Compound & Symmetry & Theory & Average partial charge on magnesium by Bader partitioning [e] & Average partial charge on gallium by Bader partitioning [e] & Average partial charge on aluminum by Bader partitioning [e] \\
\hline
rhombohedral ordered MgGa$_{0.5}$Al$_{1.5}$ & R$\bar{3}$m & r2SCAN meta-GGA & 1.54 & -1.76 & -0.44 \\